Simulation summary

| Crystal | Symmetry | Functional | Result |
|---|---|---|---|
| Au1 In2 Ti1 | #123 | HISS+SOC | volume of the unit cell 75.17 Å³; number of formula units Z 1; volume per atom 18.79 Å³ |
| Cu2 Ni5 | #12 | DFT-r2SCAN | volume of the unit cell 150.8 Å³; number of formula units Z 2 |
| Hg4SSe3 | Cm | MACE-MPA-0 (machine-learned potential) | volume of the unit cell 481.0 Å³; number of formula units Z 2 |
| Ta2Au2C | R-3m | BEEF-vdW | volume of the unit cell (hexagonal axes, 15 atoms) 237.3 Å³ |
| Cr3 In1 Mg2 S8 | #166 | DFT-r2SCAN | volume of the unit cell (hexagonal axes) 829.1 Å³; number of formula units Z 3; volume per atom 19.74 Å³ |
| KSn2Br5 | I4/mcm | DFT-r2SCAN | volume of the unit cell (Z = 4) 1038 Å³; volume per atom 32.44 Å³ |
| Al6 Nb2 Ni1 Rh3 | #107 | DFT-r2SCAN | volume of the unit cell (24 atoms) 339.4 Å³ |
| NaLi2TlI4 | Cmmm | DFT (LDA) | volume of the unit cell 492.3 Å³; number of formula units Z 2 |